Simulation summary

[rev-vdW-DF2] GeI3 (space group R-3), +1.5% biaxial strain in the (10-10) plane: volume = 43 Å³ per atom
[LDA] CaAg6Ge2 (space group P4/mmm), +1% equibiaxial strain in (001): density of states within about 0.2 eV of the Fermi level = 0.286 states/eV per atom
[r2SCAN] La5In3 (space group I4/mcm): states at the Fermi level = 0.79 per eV per atom
[an estimate of Ce³⁺'s light (r2SCAN+U ΔSCF and a learned potential's force constants)] LaMg2PN4 (space group P3_121): estimated Stokes shift of Ce³⁺ = 0.19 eV, estimated width of each of Ce³⁺'s two emission bands at 300 K = 184 meV
[r2SCAN+rVV10 with HSE06 band edges] Ge2ON2(100)/CaPdF6(01-12) heterointerface: valence offset (film less substrate) = 2.10 eV, conduction offset (film less substrate) = 2.12 eV
[LDA] SnSeO (space group P3_1): mean electron effective mass = 0.21 electron masses
[r2SCAN] CaIn7 (space group Fm-3m): elastic constant (C11) = 57.2 GPa, elastic constant (C12) = 34.3 GPa, elastic constant (C44) = 13.9 GPa
[r2SCAN] MgNi5Al4 (space group P4/mmm): width of hyperbolic range = 0.00 eV, mean interband ε2 from 800 to 2500 nm = 14
[rev-vdW-DF2] RbAu2PSe4 (space group I222): hole mass (harmonic mean over directions) = 0.720 m_e
[r2SCAN+rVV10 with HSE06 band edges] CsCdAsSe3 (space group P21/c), Ge on As's site: unpaired electrons (charge +1) = 0.00, unpaired electrons (charge 0) = 1, unpaired electrons (charge -1) = 0.00
[r2SCAN] YScGa (space group P-62m): elastic constant (C11) = 124 GPa, elastic constant (C12) = 30.4 GPa, elastic constant (C13) = 54.3 GPa, elastic constant (C33) = 92.4 GPa, elastic constant (C44) = 60.0 GPa
[rev-vdW-DF2] Ge2AlTaO6 (space group R3), 2D form, 2-layer: cleavage energy = 0.2 J/m²
[r2SCAN with HSE06 band edges] 4H-SiC (space group P6_3mc), tantalum interstitial defect (Ta_i): transition level above valence band (+5/+4) = 0.04 eV, transition level below conduction band (+5/+4) = 3.10 eV, transition level above valence band (+4/+3) = 0.37 eV, transition level below conduction band (+4/+3) = 2.77 eV, transition level above valence band (+3/+2) = 1.15 eV, transition level below conduction band (+3/+2) = 1.99 eV
[r2SCAN] Lu6RuO12 (space group R-3), at 300 K: cubic forces at classical thermal displacements percent of harmonic = 16, four phonon percent of heat carrying phonons scattering = 12, tunnelling percent of conductivity = 13
[r2SCAN+rVV10] CuSnSbTe3 (space group P2_1/m): volume = 30 Å³ per atom
[r2SCAN+rVV10 with HSE06 band edges] KCuS (space group Pnma), substitutional nitrogen impurity at the sulfur site (NS): transition level above valence band (+1/0) = 0.14 eV, transition level below conduction band (+1/0) = 2.80 eV, transition level above valence band (0/-1) = 1.89 eV, transition level below conduction band (0/-1) = 1.05 eV
[r2SCAN] K2SeBr2F4 (space group I4/mmm): energy above hull = 86 meV/atom, cohesive energy = 3.02 eV/atom, density = 3.34 g/cm³
[r2SCAN] Sc6CSe2 (space group P21/c): net magnetic moment = 0.1 μB per atom
[r2SCAN+U] Sr2CoHfO6 (space group P4/mmm): interband ε2 (3 eV) = 2.0, interband ε2 (5 eV) = 1.3
[r2SCAN+rVV10] Mg3H4O (space group R-3m): density = 1.79 g/cm³, energy above competing phases = 69 meV/atom, cohesive energy = 3.10 eV/atom
[r2SCAN] Pt2InGe2 (space group C2/m): unscreened plasma energy of free electrons = 4.89 eV, least unscreened plasma energy over polarisations = 4.51 eV, lowest plasmon = 16.72 eV, sunlight absorbed by an opaque piece = 44 %, daylight through a 10 nm film = 18 %, width of hyperbolic range = 0.00 eV
[r2SCAN] Ni14PtGe (space group Amm2): site moments (Pt) = 0.19 μB
[r2SCAN, against HSE06's band edges] tetragonal SiS2 (space group I-42d), substitutional nitrogen impurity at the silicon site (NSi): defect's donor level, below the conduction-band bottom = 3.00 eV, defect's acceptor level, above the valence-band top = 2.07 eV, defect's deepest level, from the nearer band edge = 2.07 eV
[r2SCAN] YBO2Te (space group Cmc2_1): bulk over shear modulus = 2.41, longitudinal sound speed = 4.11 km/s, transverse sound speed = 2.12 km/s, mean sound speed = 2.38 km/s, Debye temperature = 256 K, minimum lattice thermal conductivity = 0.61 W/(m K)
[r2SCAN with hybrid band edges] Si channel with a CaO dielectric (remark: a learned potential made the glass; this method failed its lab check): electron barrier = 1.074 eV, hole barrier = 2.576 eV
[r2SCAN+U] LiMnP2O7 (space group C2): net magnetic moment = 0.0 μB per atom
[r2SCAN] Hf2RuAu6 (space group C2/m): volume = 18 Å³ per atom
[r2SCAN] Rh3Zn4 (space group R-3): plasma frequency = 4.34 eV, rms Fermi velocity = 4.98 ×10⁵ m/s, resistivity times mean free path = 15.4 ×10⁻¹⁶ Ω m², lowest plasma frequency = 4.17 eV, highest plasma frequency = 4.43 eV, resistivity times mean free path along best axis = 14.7 ×10⁻¹⁶ Ω m²
[r2SCAN] EuBiV2O8 (space group I-4m2): electron mass (along c) = 16 m_e
[PBEsol+DMFT] Mn3Co3Al5Ge (space group Cmm2): largest lasting moment of a d shell in the paramagnet = 2.512 μB, largest instantaneous moment of a d shell = 2.934 μB
[PBEsol] Na2CaHfTe4 (space group P2/m), at 2 GPa (remark: doubtful: the gap is so narrow that the bands may be crossed or inverted): theoretical smallest direct gap = 0.036 eV
[r2SCAN+U] CaVF4 (space group C2/c): effective density of valence states at 300 K = 1.8e+21 per cm³, distance to the next valence band of its spin = 0.00 eV